First-principles data

Within DFT-PBEsol, Sr3Ag [Pm-3m] (remark: doubtful: the cell and its end members may not have kept one structure) is found to have an enthalpy of mixing ΔH_mix with respect to pure Fm-3m strontium and Fm-3m silver of 64.05 meV/atom.